formula & symmetry & method & elastic tensor component C13 [GPa] & elastic tensor component C33 [GPa] & elastic tensor component C44 [GPa] & ν (Hill average) & longitudinal wave velocity of the polycrystalline aggregate [km/s] & transverse wave speed cT in a polycrystalline solid [km/s] \\
\hline
MgPtPd2 & P4/mmm & optPBE-vdW & 128.3 & 183.6 & 73.08 & 0.349 & 4.277 & 2.062 \\